Computed values

r2SCAN+U predicts that Li2AgUBr8 (lithium silver uranium bromide) [P-1, No. 2] has an E_hull of 42 meV per atom and a density of 4.32 g/cm^3. DFT-r2SCAN predicts that Fr3LaSb2O6 [P-3m1] has an E_hull of 0.0 meV per atom, a density of 6.48 g/cm^3 and a spin-orbit-corrected formation energy per atom of -2.072 eV per atom.